Compound, Method, Remark, Result
orthorhombic Cr3C2(001) on top of tetragonal AlInP2(112) [zincblende (110)], r²SCAN+rVV10, this method failed a lab check: work of separation, work of separation (WoS) 2.41 J/m^2
hexagonal WC(11-20) on top of tetragonal TaO2(100), r²SCAN+rVV10, -, work of separation (WoS) 5.42 J/m^2; shortest interfacial contact distance 2.13 Å; contact potential difference Φ(WC) − Φ(TaO2) 0.39 eV
hexagonal Cr2AlC(0001) on top of tetragonal In2S3(001), r²SCAN+rVV10, this method failed a lab check: work of separation, work of separation (WoS) 2.77 J/m^2
Fm-3m Pd(100) on Pnma Sb2Se3(100), r²SCAN+rVV10, this method failed a lab check: work of separation, work of separation (WoS) 2.28 J/m^2
CsCl-type PrMg(100) on top of tetragonal Cu2S(101), r²SCAN+rVV10, this method failed a lab check: work of separation, work of separation (WoS) 2.53 J/m^2
Fm-3m Mg2Ge(111) on P4mm BaTiO3(210), r²SCAN+rVV10, -, work of separation (WoS) 1.24 J/m^2; shortest interfacial contact distance 2.00 Å; interfacial dipole 0.30 eV
cubic SrTiO3(110) on top of palmierite-type Sr3V2O8(01-12), r²SCAN+rVV10, -, work of separation (WoS) 1.31 J/m^2; shortest interfacial contact distance 2.27 Å; interfacial dipole 0.90 eV
tetragonal TiAl(001) on top of matlockite-type CaHBr(001), r²SCAN+rVV10, this method failed a lab check: work of separation, work of separation (WoS) 0.68 J/m^2
Cd(0001) on MoSi2(110) (molybdenum disilicide structure), r²SCAN+rVV10, -, interfacial cleavage energy 1.37 J/m^2; work of adhesion (capped at twice the metal surface energy) 0.92 J/m^2; contact angle 0 °; interfacial distance 2.64 Å
"cubic LaS(100) on top of NaCl-type NdSb(100), lattice match 2", r²SCAN+rVV10, -, work of separation (WoS) 0.888 J/m^2; shortest interfacial contact distance 3.22 Å; contact potential difference Φ(LaS) − Φ(NdSb) -1.96 eV
"cubic BN(100) on top of cubic CaO(100), lattice match 2", r²SCAN+rVV10, -, work of separation (WoS) 1.60 J/m^2; shortest interfacial contact distance 1.43 Å; interfacial dipole 3.60 eV
cubic Ba2MgWO6(100) on top of monoclinic Al2O3(100), r²SCAN+rVV10, -, work of separation (WoS) 1.92 J/m^2; shortest interfacial contact distance 1.96 Å; interfacial dipole -0.86 eV
cubic NdSe(100) on top of tetragonal KN3(001), r²SCAN+rVV10, this method failed a lab check: work of separation, work of separation (WoS) 0.611 J/m^2
orthorhombic TiSi(001) on top of tetragonal BiOF(001), r²SCAN+rVV10, this method failed a lab check: work of separation, work of separation (WoS) 1.14 J/m^2
Pm-3m TbMg(110) on R-3 TiNb3O6(10-11), r²SCAN+rVV10, this method failed a lab check: work of separation, work of separation (WoS) 2.20 J/m^2
cubic ErSb(100) on top of monoclinic Ag2SiS3(001), r²SCAN+rVV10, this method failed a lab check: work of separation, work of separation (WoS) 0.58 J/m^2
ζ-Fe2N-type W2C(010) on top of orthorhombic perovskite GdGaO3(110), r²SCAN+rVV10, this method failed a lab check: work of separation, work of separation (WoS) 2.81 J/m^2
P63mc CdS(10-10) on P-3m1 SrZn2P2(0001), r²SCAN+rVV10, -, work of separation (WoS) 0.946 J/m^2; shortest interfacial contact distance 2.33 Å; interfacial dipole 0.633 eV
R-3m CdCl2(0001) on I4/mmm Bi2O2Te(101), r²SCAN+rVV10, -, work of separation (WoS) 0.23 J/m^2; shortest interfacial contact distance 3.43 Å
P4/nmm HfSiS(001) on P63/mmc TaS2(0001), r²SCAN+rVV10, -, work of separation (WoS) 0.38 J/m^2; shortest interfacial contact distance 3.24 Å; contact potential difference Φ(HfSiS) − Φ(TaS2) -1.38 eV
P21/c Ca3WO6(10-1) on P-4m2 AlInAs2(112) [zincblende (110)], r²SCAN+rVV10, -, work of separation (WoS) 1.59 J/m^2; shortest interfacial contact distance 1.76 Å; interfacial dipole -1.39 eV
tetragonal SrO2(001) on top of cubic GaAs(100), r²SCAN+rVV10, -, work of separation (WoS) 0.90 J/m^2; shortest interfacial contact distance 1.82 Å; interfacial dipole -1.34 eV
tetragonal Ag4SiO4(111) on top of sillenite-type Bi12GeO20(110), r²SCAN+rVV10, -, work of separation (WoS) 0.87 J/m^2; shortest interfacial contact distance 2.19 Å; interfacial dipole 1.09 eV
tetragonal Sn(101) on top of B2 TmTl(110), r²SCAN+rVV10, -, work of separation (WoS) 1.59 J/m^2; shortest interfacial contact distance 2.92 Å; contact potential difference Φ(Sn) − Φ(TmTl) 0.404 eV